Compound & Symmetry & Theory & Remark & Result \\
\hline
RbAuI$_{3}$ & C2/m & HSE06 + spin-orbit coupling & - & undoped conductivity over relaxation time (best conducting, 600 K) 0.010 ×10¹⁸ per Ω m s; undoped conductivity over relaxation time (best conducting, 900 K) 0.22 ×10¹⁸ per Ω m s; undoped conductivity over relaxation time (second, 600 K) 0.0077 ×10¹⁸ per Ω m s; undoped conductivity over relaxation time (second, 900 K) 0.15 ×10¹⁸ per Ω m s; undoped conductivity over relaxation time (third, 600 K) 0.00021 ×10¹⁸ per Ω m s; undoped conductivity over relaxation time (third, 900 K) 0.0053 ×10¹⁸ per Ω m s \\
SmH3 & P-3c1 & r2SCAN + spin-orbit coupling & The undoped crystal's own electrons and holes change the coefficient by 10 μV/K or more up to 10¹⁸ per cm³ at 300 K, up to 10¹⁹ at 600 K and up to 10¹⁹ at 900 K, and the second set's often at heavier doping and lower temperature too. Those values hang on the gap, and on giving electrons and holes the same relaxation time. r2SCAN usually makes a gap too narrow. In the DFT code and without spin-orbit coupling, HSE06 gives these bands a gap of 0.43 eV & undoped conductivity over relaxation time (a, 300 K) 0.052 ×10¹⁸ per Ω m s; undoped conductivity over relaxation time (a, 600 K) 0.56 ×10¹⁸ per Ω m s; undoped conductivity over relaxation time (a, 900 K) 1.6 ×10¹⁸ per Ω m s; undoped conductivity over relaxation time (c, 300 K) 0.056 ×10¹⁸ per Ω m s; undoped conductivity over relaxation time (c, 600 K) 0.60 ×10¹⁸ per Ω m s; undoped conductivity over relaxation time (c, 900 K) 1.7 ×10¹⁸ per Ω m s \\
BaCu$_{2}$SnS$_{4}$ & P3$_{1}$21 & r2SCAN + spin-orbit coupling & The undoped crystal's own electrons and holes change the coefficient by 10 μV/K or more up to 10¹⁹ per cm³ at 900 K, and the second set's often at heavier doping and lower temperature too. Those values, of which some even have their sign reversed, hang on the gap, and on giving electrons and holes the same relaxation time. r2SCAN usually makes a gap too narrow. HSE06 gives these bands a gap of 1.60 eV & undoped conductivity over relaxation time (600 K) 0.0030 ×10¹⁸ per Ω m s; undoped conductivity over relaxation time (900 K) 0.062 ×10¹⁸ per Ω m s \\
ordered ZnSn$_{0.5}$Si$_{0.5}$P$_{2}$ & I$\bar{4}$ & HSE06 + spin-orbit coupling & - & undoped conductivity over relaxation time (900 K) 4.5e-05 ×10¹⁸ per Ω m s \\